First-principles data

Sr3Al2Ge2 in C2/m
functional: r2SCAN
Ge quadrupolar coupling magnitude: 59.2 MHz
max. NQR freq. (Ge): 9.85 MHz

SrAl2H2 in #164, electron transport
functional: HSE06+SOC
thermopower at 600 K for a doping level of 1e+18 cm⁻³: -32 μV K⁻¹
thermopower at 600 K for a doping level of 1e+19 cm⁻³: -35 μV K⁻¹
thermopower at 600 K for a doping level of 1e+20 cm⁻³: -53 μV K⁻¹
thermopower at 600 K for a doping level of 1e+21 cm⁻³: -44 μV K⁻¹

ordered Y5Ge1.5Si1.5 in #189
functional: r2SCAN
total magnetic moment per atom: 0.00 μB per atom

Nb4Rh4Bi3Sb in #215
functional: PBEsol
mean atomic volume: 20.2 Å3/atom

Sc2InS4 in C2/m, (20-1) surface
functional: r2SCAN
surface energy: 0.34 J/m²

Sm2Si2O7 in #14
functional: r2SCAN
bulk-to-shear modulus ratio: 2.09
longitudinal sound velocity vL: 5.65 km s⁻¹
shear wave velocity: 3.06 km s⁻¹
mean acoustic wave velocity: 3.41 km s⁻¹
θD: 443 K
minimum phonon thermal conductivity: 1.2 W/(m K)

junction between ZnxCd1−xS (x = 0.6875) and MgS1−xSex (x = 0.125), pseudomorphic on GaAs(001)
functional: HSE06+SOC
CBO (second layer relative to the first layer): 0.745 eV
VBO (first layer relative to the second layer): 0.821 eV
calculated band gap of the first layer: 2.668 eV
calculated band gap of the second layer: 4.234 eV

Sc4BiS3 in #139, -2% uniaxial strain along [110]
functional: PBEsol
DOS within ~0.2 eV of EF: 0.462 states/eV per atom
strain-induced change in total energy: 2.389 meV/atom
uniaxial stress σ (positive in tension): -1.927 GPa

Al2Te2IBr in Cm
functional: r2SCAN+rVV10
main component Vzz of the EFG tensor at I: 50.5 ×10²¹ V/m²
asymmetry parameter of the electric field gradient at I: 0.12
I quadrupolar coupling magnitude: 840 MHz
max. NQR freq. (I): 251 MHz
main component Vzz of the EFG tensor at Br: 30.9 ×10²¹ V/m²
asymmetry parameter of the electric field gradient at Br: 0.02

La2SiO5 in #15, at 300 K
functional: r2SCAN
κ_lat: 1.6 W/(m K)
kL (no isotope scattering): 1.6 W/(m K)
lattice thermal conductivity at a grain size of 100 nm: 1.4 W/(m K)
phononic thermal diffusivity: 0.84 mm²/s
isochoric volumetric heat capacity: 1.92 MJ/(m³ K)
heat-capacity-weighted anharmonic phonon linewidth as a percentage of frequency: 3.2

Na2CeMgTe4 in #10
functional: r2SCAN+rVV10 shifted to the HSE06 gap
refractive index nb at 589 nm: 2.93
refractive index at 589 nm nearly normal to the bc plane: 2.89
index of refraction at 589 nm for light polarized 7° from the c-axis: 2.97

Ga4AlBAs6 in #156, +2% biaxial strain in the (11-20) plane
functional: r2SCAN
remark: doubtful: the gap is so narrow that the bands may be crossed or inverted
calculated energy gap: 0.12 eV

amorphous Pb7.2O62.3Bi3.7Al8.3Si18.6
functional: r2SCAN+rVV10
remark: a learned potential made the glass; this method failed its lab check; its conductivities tend to be low
AF thermal conductivity at 300 K: 0.609 W/(m K)
300 K thermal diffusivity: 0.327 mm²/s

Eu3Ir2H12 in #164
functional: r2SCAN
Eu 5d orbital occupancy per atom: 1.3
centre of gravity of the occupied Eu 5d states with respect to the top of the valence band: -5.16 eV
Eu 4f orbital occupancy per atom: 6.9
centre of gravity of the occupied Eu 4f states with respect to the top of the valence band: -0.22 eV
Ir 5d orbital occupancy per atom: 7.9
centre of gravity of the occupied Ir 5d states with respect to the top of the valence band: -4.54 eV

ferroelectric LiTaO3 in #161, point defect N(i)
functional: r2SCAN with HSE06 band edges
(-/3-) charge transition level above the VBM: 4.05 eV
(-/3-) charge transition level below the CBM: 1.33 eV

La12Ga20O47S in #1
functional: HSE06
total magnetic moment per atom: 0.00 μB per atom

CmIr2 in #227
functional: r2SCAN
shear modulus: 85.0 GPa
Young's modulus: 224 GPa
Poisson's ratio: 0.32
crystallographic density Dx: 19.2 g cm⁻³
K: 208 GPa
elastic anisotropy index Aᵁ: 0.21

CaY2Ge4O12 in Cmme
functional: r2SCAN
square root of the a-axis mean-square displacement of Ca at 298 K: 0.069 Å
rms displacement u_rms of Ca along [010] at T = 298 K: 0.123 Å
rms thermal displacement of Ca atoms parallel to c at 298 K: 0.090 Å
square root of the a-axis mean-square displacement of Y at 298 K: 0.088 Å
rms displacement u_rms of Y along [010] at T = 298 K: 0.064 Å
rms thermal displacement of Y atoms parallel to c at 298 K: 0.074 Å

TlCuInF6 in #74
functional: r2SCAN+U
main component Vzz of the EFG tensor at Tl: -6.51 ×10²¹ V/m²
asymmetry parameter of the electric field gradient at Tl: 0.64
main component Vzz of the EFG tensor at Cu: 28.9 ×10²¹ V/m²
asymmetry parameter of the electric field gradient at Cu: 0.08
Cu quadrupolar coupling magnitude: 154 MHz
max. NQR freq. (Cu): 76.8 MHz

VIr in #65
functional: r2SCAN
⟨q_Bader⟩(V): 1.19 e
⟨q_Bader⟩(Ir): -1.19 e

La3CoAg2 in Cmmm
functional: r2SCAN
L*: 81
colour parameter a*: 1
b*: 4
CIELAB chroma C*: 4

SrCa3Ag in #11
functional: r2SCAN
main component Vzz of the EFG tensor at Sr: -2.03 ×10²¹ V/m²
asymmetry parameter of the electric field gradient at Sr: 0.07
Sr quadrupolar coupling magnitude: 15.0 MHz
max. NQR freq. (Sr): 2.50 MHz
main component Vzz of the EFG tensor at Ag: -4.61 ×10²¹ V/m²
asymmetry parameter of the electric field gradient at Ag: 0.90

B2 CoAl in #221, +1% biaxial strain in the (111) plane
functional: PBEsol+DMFT
calculated energy gap: 0.00 eV
experimental value: unstrained CoAl (Pm-3m): band gap 0 eV (metallic, no gap)

CaPbC4N4S4 in #5
functional: PET-OMAD-S (machine-learned potential)
remark: without LO-TO splitting
highest-frequency Γ mode without LO–TO splitting: 2040 cm^-1

Cr2Al3 in #213
functional: r2SCAN
remark: With all its spins parallel, the crystal lies 270 meV per spin above this order in r2SCAN, which is far less than in the model. So its spins don't follow the model, and none of these values can be relied on
average chromium spin moment with its induced spin polarisation included: 2.55 μB

Mg2Hg3ZnS6 in #156
functional: PBEsol
calculated energy gap: 0.47 eV

Ba3Al10GeO20 in #12
functional: r2SCAN
total (electronic + ionic) dielectric constant: 9.8

MoAsP in #31
functional: PET-OMAD-S (machine-learned potential)
highest zone-center phonon frequency of the computed cell: 435.4 cm^-1
mixing energy relative to MoAs2 and MoP2 in the P-6m2 structure: -1.096 meV/atom

Y3MnGa12 in #123
functional: r2SCAN
N_4d(EF) of Y in states/(eV·Y atom): 0.42
N_3d(EF) of Mn in states/(eV·Mn atom): 0.47
N_4s(EF) of Ga in states/(eV·Ga atom): 0.096
N_4p(EF) of Ga in states/(eV·Ga atom): 0.23

LiCuFeO4 in #74
functional: r2SCAN+U shifted to the HSE06 gap
calculated absorption onset relative to the band gap: 0.07 eV
direct absorption edge (α = 10 μm⁻¹): 2.93 eV
direct-transition absorption coefficient α(589 nm): 0.00 per μm
ideal PCE at 0.5 μm absorber thickness (direct transitions only): 12.2 %

MgIn2SeSTe2 in Cm
functional: HSE06
calculated energy gap: 1.26 eV

LiCdBO3 in #2, at 600 K
functional: r2SCAN
50% quantile of the κL-weighted phonon frequency distribution for a 100 nm grain size: 55 cm^-1
90% quantile of the κL-weighted phonon frequency distribution for a 100 nm grain size: 269 cm^-1